First-principles data

r²SCAN predicts that Ag3Sc2 (I4/mmm) (P = 7.5 GPa) has a lowest optical phonon at the zone centre (negative if imaginary) of 101.7 cm⁻¹.